{"compound": "ordered AlP0.5Sb0.5", "space_group": "R3m", "method": "PBE+D3(BJ)", "cell volume (hexagonal axes, 12 atoms) [Å³]": 292.6}